DFT results

| Crystal | Symmetry | Functional | me* [mₑ] |
|---|---|---|---|
| PuTlNaBr₆ | P3̄1c | r²SCAN+rVV10 | 40.00 |
| AlFeLa₃S₇ | P6₃ | r2SCAN | 7.10 |